Crystal & Symmetry & Functional & Lowest ω$_{opt}$(Γ) (< 0 if imaginary) [1/cm] \\
\hline
SrLa2Se2F4 & I4/mmm & DFT-r2SCAN & 67.29 \\
ordered Cd$_{0.375}$Zn$_{0.625}$S$_{0.625}$Se$_{0.375}$ & No. 156 & DFT-PBEsol & 23.56 \\
Y3PdHg2 & P-3m1 & DFT-PBEsol & 29.25 \\
γ-MoC & - & PET-OMAD-S (machine-learned potential) & 579.9 \\